Computed values

[DFT-r2SCAN] δ-NbNi₃: a-axis plasma energy = 3.7 eV, plasma frequency along the b axis = 3.9 eV, c-axis plasma frequency = 2.8 eV
[r²SCAN+U] CaF₄Ni [C2/c]: mean Ca Bader volume = 12.2 Å^3, mean Ni Bader volume = 8.9 Å^3, mean F Bader volume = 15.2 Å^3
[r²SCAN shifted to the HSE06 gap] Cl₄F₂GeK₂ [C2/m]: refractive index n (λ → ∞) = 1.62, ε∞ = 2.63, optical constant n at 589 nm = 1.64, static electronic birefringence = 0.086, birefringence value (Δn) at λ = 589 nm = 0.095, V-number = 47
[DFT-HSE06] CoPt5Cu4 [P4/mmm]: enthalpy of formation = -0.26 eV per atom